SrCuZnGa [R3m]; r²SCAN; V/N: 21.9 A^3/atom